tetragonal AlCs2H5 [P4/mmm, No. 123]
functional: PBEsol
lowest optical phonon at the zone centre (negative if imaginary): 54.20 cm⁻¹
mean electronic relative permittivity: 3.437
long-wavelength refractive index (mean over directions): 1.854
birefringence (extraordinary less ordinary index): 0.146

Be4CdZn3Te8 [P3m1]
functional: PBEsol
lowest optical phonon at the zone centre (negative if imaginary): 21.89 cm⁻¹
mean electronic relative permittivity: 8.110
mean lattice thermal conductivity at 300 K: 8.925 W/(m K)
lattice thermal conductivity across the c axis at 300 K: 10.68 W/(m K)
lattice thermal conductivity along the c axis at 300 K: 5.412 W/(m K)
mean lattice thermal conductivity at 300 K with a single isotope of each element: 9.527 W/(m K)

Ca2ZnO2ClBr [I4mm]
functional: PBEsol
lowest optical phonon at the zone centre (negative if imaginary): 82.60 cm⁻¹
mean electronic relative permittivity: 4.079
long-wavelength refractive index (mean over directions): 2.020
birefringence (extraordinary less ordinary index): 0.015

orthorhombic Ba2GeO4 [Ama2, No. 40], at the lattice parameters of Sr2GeO4
functional: r2SCAN
lowest optical phonon at the zone centre (negative if imaginary): 47.02 cm⁻¹
mean electronic relative permittivity: 3.556
long-wavelength refractive index (mean over directions): 1.886
observed: unstrained Ba2GeO4 (orthorhombic, Pnma): refractive index = 1.83 (at 589 nm, least principal value)